First-principles data

Task: estimate the r²SCAN+D3(BJ) result for trigonal I6MgPb2 (P-31m).
Answer: unit cell volume 365.7 Å³ and number of atoms in the cell 9

Task: estimate the PBE+D3 result for half-Heusler HfNiSn (F-43m).
Answer: volume of the conventional unit cell 222.8 Å³, number of atoms in the cell 12 and volume per atom 18.57 Å³

Task: estimate the DFT-LDA result for In3AlAs2Bi2 (Fmm2).
Answer: cell volume V 963.2 Å³, number of formula units Z 4 and volume per atom 30.10 Å³

Task: estimate the EAM (force field) result for cubic Al2Ni (Fm-3m).
Answer: unit cell volume 179.3 Å³ and number of atoms in the cell 12

Task: estimate the r2SCAN meta-GGA result for triclinic Br3GeLi (P1).
Answer: conventional cell volume 147.8 Å³ and number of atoms in the cell 5

Task: estimate the r2SCAN meta-GGA result for tetragonal Cs2CuS2 (I4/mmm).
Answer: unit-cell volume (Z = 2) 395.8 Å³

Task: estimate the r2SCAN meta-GGA result for BaNdMn2O5 (P4/mmm).
Answer: cell volume V (Z = 1) 120.1 Å³

Q: What does r2SCAN meta-GGA give for monoclinic HfSb4Sr2Zr (P2/m)?
A: The unit cell volume is 242.3 Å³ and the number of atoms in the cell is 8.

Q: What does r2SCAN meta-GGA give for fcc Al?
A: The cell volume V is 63.64 Å³ and the number of atoms in the cell is 4.

Q: What does GGA-PBEsol give for Cu2InScO4 (C2/m)?
A: The unit cell volume is 209.5 Å³ and the number of formula units Z is 2.

Task: estimate the GGA-PBEsol result for orthorhombic As2Pd (Pnnm).
Answer: unit cell volume (6 atoms) 110.8 Å³

Task: estimate the GGA-PBE result for rhombohedral Cd2SeTe (R3m).
Answer: cell volume (hexagonal axes) 396.6 Å³ and number of formula units Z 3